Calculated properties

monoclinic PbSn$_6$GeS$_8$ (#6) by r2SCAN+rVV10 => energy of formation -0.5 eV per atom